r2SCAN meta-GGA run on triclinic F6 K3 Zn1 (space group P-1) finished: saturation magnetization = 0.072 T, Fermi-level spin polarization = -100 %